Calculated properties

Q: What does HSE06 give for orthorhombic Ca1 Hg1 P2 Sr1 (space group #36)?
A: The calculated band gap is 1.20 eV.

Q: What does HSE06 give for orthorhombic Ag1 Ba1 Br5 Cs2 (space group #36)?
A: The calculated band gap is 4.03 eV.